Simulation summary

Ti2TaVGe2Si6 (C2, No. 5); DFT (PBEsol); cell volume V: 335.6 Å³; number of atoms in the cell: 24
Pb2ZnSn2S5 (R-3m, No. 166); DFT (PBEsol); cell volume V (hexagonal axes): 682.8 Å³; number of atoms in the cell: 30